Simulation summary

Formula  Space group  Functional  Result
hexagonal As₂CsCuK₄  P6₃/mmc  r2SCAN+rVV10  elastic stiffness constant C11 34.0 GPa; elastic stiffness constant C12 15.0 GPa; elastic stiffness constant C13 5.0 GPa; elastic stiffness constant C33 50.0 GPa; elastic stiffness constant C44 3.4 GPa
Ti4Co4Si7  I4/mmm  DFT (r2SCAN)  elastic stiffness constant C11 379 GPa; elastic stiffness constant C12 128 GPa; elastic stiffness constant C13 92.7 GPa; elastic stiffness constant C33 405 GPa; elastic stiffness constant C44 124 GPa; elastic stiffness constant C66 133 GPa
tetragonal CaLa₅Se₈  I-4  r2SCAN+rVV10  elastic stiffness constant C11 121 GPa; elastic stiffness constant C12 35.0 GPa; elastic stiffness constant C13 41.9 GPa; elastic stiffness constant C33 118 GPa; elastic stiffness constant C44 27.8 GPa; elastic stiffness constant C66 26.9 GPa
orthorhombic C₂H₃N₃O₅SZn₂  Pnma  r2SCAN+rVV10  elastic stiffness constant C44 31.1 GPa; elastic stiffness constant C55 11.3 GPa; elastic stiffness constant C66 19.0 GPa
Sc2CSb  P63/mmc  DFT (r2SCAN)  elastic stiffness constant C11 194 GPa; elastic stiffness constant C12 67.8 GPa; elastic stiffness constant C13 58.1 GPa; elastic stiffness constant C33 199 GPa; elastic stiffness constant C44 57.7 GPa
monoclinic C₄H₆N₄  C2/c  r2SCAN+rVV10  elastic stiffness constant C11 17.5 GPa; elastic stiffness constant C12 16.5 GPa; elastic stiffness constant C13 11.3 GPa; elastic stiffness constant C22 38.5 GPa; elastic stiffness constant C23 13.3 GPa; elastic stiffness constant C33 39.6 GPa
Ba2Si5N8  Pmn21  DFT (r2SCAN)  elastic stiffness constant C44 113 GPa; elastic stiffness constant C55 105 GPa; elastic stiffness constant C66 91.6 GPa
orthorhombic HfSc₃  Pmm2  DFT (r2SCAN)  elastic stiffness constant C44 40.2 GPa; elastic stiffness constant C55 40.7 GPa; elastic stiffness constant C66 36.1 GPa